DFT results

InGa₅Al₂P₈ in R3m, rhombohedral; PET-OMAD-S (machine-learned potential); lowest zone-center optical phonon frequency (negative if imaginary): 34.11 1/cm; orientation-averaged phonon thermal conductivity at room temperature: 28.38 W/(m·K); phonon thermal conductivity perpendicular to the c-axis at room temperature: 34.25 W/(m·K); c-axis κ_lat at room temperature: 16.64 W/(m·K); direction-averaged lattice contribution to the thermal conductivity at room temperature with every element isotopically pure: 29.13 W/(m·K)